First-principles data

SiC (silicon carbide) [I2₁2₁2₁, orthorhombic]; GFN1-xTB (tight binding); unit cell volume (Z = 8): 185.0 Å³
WSiC₂ [P-4m2, tetragonal]; PBEsol; unit cell volume: 46.83 Å³; number of atoms in the cell: 4; volume per atom: 11.71 Å³
BaSe₂ (barium diselenide) [I4/mcm, tetragonal]; PBEsol; unit cell volume (Z = 4): 363.8 Å³
Rb₂Ca₂AsSb [P4mm, tetragonal]; r2SCAN; unit cell volume: 229.3 Å³; number of formula units Z: 1; volume per atom: 38.22 Å³
HfTi₂N₂ [Immm, orthorhombic]; HISS+SOC; unit cell volume (10 atoms): 120.8 Å³
ScInSn [Cmcm, orthorhombic]; r2SCAN; unit cell volume: 278.4 Å³; number of atoms in the cell: 12; volume per atom: 23.20 Å³
Li2SrGeS4 [I-42m]; r2SCAN; unit cell volume (Z = 2): 336.6 Å³
V3Zn2N [P4132]; PBEsol; unit cell volume (24 atoms): 272.6 Å³